Simulation summary

r2SCAN+rVV10 gives Ba₂GeBiAs (P2₁/m) a mean Bader charge on barium atoms of 1.30 e, a mean Bader charge on germanium atoms of -0.34 e, a mean Bader charge on bismuth atoms of -0.91 e and a mean Bader charge on arsenic atoms of -1.35 e.
r2SCAN+rVV10 gives BiZr₂Se₆ (C2/m) a mean Bader charge on bismuth atoms of 1.13 e, a mean Bader charge on zirconium atoms of 2.03 e and a mean Bader charge on selenium atoms of -0.86 e.
r2SCAN gives Ti₆Fe₅ (Immm) a mean Bader charge on titanium atoms of 1.22 e and a mean Bader charge on iron atoms of -1.47 e.
r2SCAN+rVV10 predicts that LiGeN (P6₃mc) has a mean Bader charge on lithium atoms of 0.89 e, a mean Bader charge on germanium atoms of 0.86 e and a mean Bader charge on nitrogen atoms of -1.74 e.
r2SCAN predicts that Y2Co3Ga5 (Ibam) has a mean Bader charge on yttrium atoms of 1.67 e, a mean Bader charge on cobalt atoms of -0.57 e and a mean Bader charge on gallium atoms of -0.32 e.
r2SCAN gives Mg2Pd8Bi (C2/m) a mean Bader charge on magnesium atoms of 1.60 e, a mean Bader charge on palladium atoms of -0.48 e and a mean Bader charge on bismuth atoms of 0.64 e.
r2SCAN+U gives Sr3BiFe2O9 (P-3m1) a mean Bader charge on strontium atoms of 1.64 e, a mean Bader charge on bismuth atoms of 2.60 e, a mean Bader charge on iron atoms of 1.97 e and a mean Bader charge on oxygen atoms of -1.27 e.
r2SCAN gives Sr6Ag5Au (Cmmm) a mean Bader charge on strontium atoms of 1.30 e, a mean Bader charge on silver atoms of -1.24 e and a mean Bader charge on gold atoms of -1.57 e.
r2SCAN+rVV10 gives BaAu₂GeTe₂S₂ (C2) a mean Bader charge on barium atoms of 1.52 e, a mean Bader charge on gold atoms of -0.10 e, a mean Bader charge on germanium atoms of 0.91 e, a mean Bader charge on tellurium atoms of -0.32 e and a mean Bader charge on sulfur atoms of -0.80 e.
r2SCAN gives CaAl₂Si₆O₁₆ (P1) a mean Bader charge on calcium atoms of 1.67 e, a mean Bader charge on aluminum atoms of 2.58 e, a mean Bader charge on silicon atoms of 3.35 e and a mean Bader charge on oxygen atoms of -1.68 e.
r2SCAN gives KCuTiSe₂S (P2₁/m) a mean Bader charge on potassium atoms of 0.82 e, a mean Bader charge on copper atoms of 0.35 e, a mean Bader charge on titanium atoms of 1.79 e, a mean Bader charge on selenium atoms of -0.92 e and a mean Bader charge on sulfur atoms of -1.12 e.
r2SCAN gives CoCu₂ (Cmcm) a mean Bader charge on cobalt atoms of 0.06 e and a mean Bader charge on copper atoms of -0.03 e.